Simulation summary

## Cu2InAlS4 (1 0 2) [I-4], top layer S, then Cu2InAlS3 and, on the other side, top layer Cu2InAlS3, then S
DFT-r2SCAN results
mean surface energy: 0.63 J/m²
filled surface states above valence top: 0.30 eV
mean tensile surface stress averaged over directions: 0.3 N/m